Calculated properties

We ran PBEsol+DMFT on the Pt-Ni compound PtNi3 (R-3m, #166) (sheared by +1.5% between the [1-100] and [0001] axes) and found that its maximum long-time d-shell magnetic moment in the paramagnetic phase is 0.431 μ_B, its max. instantaneous d moment is 1.058 μ_B and its quasiparticle mass renormalisation is 2.528.
We ran DFT-PBEsol on BaPbSn2O6 (Amm2) (-0.5% biaxial strain in the (001) plane) and found that its average volume per atom is 13.8 A^3/atom.
We ran DFT-r2SCAN on Li2HgGeF8 (C2/m, #12) and found that its E_above_hull is 49 meV atom⁻¹, its cohesive energy per atom is 3.79 eV atom⁻¹, its crystal density is 5.09 g/cm³ and its heat of formation with spin-orbit effects included is -2.577 eV atom⁻¹.
When barium magnesium sulfide (BaMg2S3) (Immm, #71) is calculated with DFT-r2SCAN, the E_above_hull is 23 meV atom⁻¹, the cohesive energy per atom is 4.29 eV atom⁻¹ and the crystal density is 3.37 g/cm³.
When the (101) surface of zirconium niobium carbide (ZrNb5C5) (C2/m, #12) (outermost layer ZrNb5C5, subsurface ZrNb5C5) is calculated with DFT-r2SCAN, the direction-averaged surface stress (tensile positive) is 3.5 N/m.
We ran r2SCAN with HSE06 band edges on C on O's site in CoNbO4 (C2/m) (site 4i at 0.26 0 0.64, in equilibrium with the phases into which the crystal would decompose) (remark: further charges may be stable) and found that its formation energy with the Fermi level at midgap is 7.12 eV.
When cinnabar-type mercuric oxide is calculated with r2SCAN and r2SCAN+rVV10, the largest linear electro-optic coefficient is 3.46 pm/V, the maximum electro-optic figure of merit n³r is 43.3 pm/V and the maximum n³r/ε with ε along the applied field is 4.23 pm/V.
When stannite Cu2HgSnSe4 is calculated with DFT-r2SCAN, the average linear CTE at 100 K is 5.9 10⁻⁶/K, the average linear CTE at 200 K is 8.9 10⁻⁶/K, the average linear CTE at room temperature is 9.7 10⁻⁶/K, the average linear CTE at 400 K is 10.0 10⁻⁶/K, the average linear CTE at 500 K is 10.1 10⁻⁶/K and the average linear CTE at 700 K is 10.3 10⁻⁶/K.